First-principles data

A neutral Al-on-Sb antisite in In3AlAs3Sb (R3m) (32-atom cell) was studied in PBEsol, where its computed energy gap between occupied and unoccupied states equals 0.000 eV.
A neutral Si vacancy (V_Si) (site 5 of 9) in SnSi₉ (Cm) (calculated in a cell of 30 atoms) was studied in HSEsol (remark: doubtful: the moment doesn't fit the electron count, so bands are partly filled on this k-mesh), where its computed energy gap between occupied and unoccupied states equals 0.000 eV, its total magnetic moment per cell equals 1 μ_B and its largest on-site spin moment equals 0.108 μ_B.